First-principles data

cubic Al12Mg16Th [I-43m] by r2SCAN → net magnetic moment 0.00 μB per formula unit
monoclinic Co3FeMnPd3 [C2/m] by HSE06 (remark: another spin order may be lower) → net moment per formula unit 14.59 μB